* strontium nickel oxide (SrNi4O8) in R-3m: r2SCAN+DMFT at 600 K DMFT fractional weight of one magnetic ion species in the states at the poorer gap edge 0.00 %